First-principles data

Within r2SCAN, ScMnSi (P-62m) is found to have a mean Bader basin volume (Sc) of 11.1 Å³, a mean Bader basin volume (Mn) of 15.0 Å³ and a mean Bader basin volume (Si) of 23.3 Å³.

MgZnS$_2$ (R3m, no. 160) was studied in ensemble Monte Carlo (on r2SCAN's valleys corrected by HSE06), where its fall of the electrons' velocity between the field of its maximum and twice that field equals 29 %, its maximum drift velocity of electrons equals 1.92 10⁷ cm/s, its field at which electrons reach 90% of their maximum velocity equals 84 kV/cm, its electron mobility along the field by Monte Carlo equals 360 cm²/(V s), its field at the electrons' peak velocity equals 110 kV/cm and its mean energy of electrons at 100 kV/cm equals 0.249 eV.

CuCd$_2$BS$_4$ (I$\bar{4}$, no. 82) was studied in TASK, where its calculated excess of the least direct gap over the band gap in TASK equals 0.00 eV.

Within r2SCAN, NdPd2As2 (I4/mmm, tetragonal) is found to have an absorption of a small sphere in water (400 to 700 nm) of 18 μm²/μm³ and an absorption of a small sphere in water (700 to 1350 nm) of 6.3 μm²/μm³.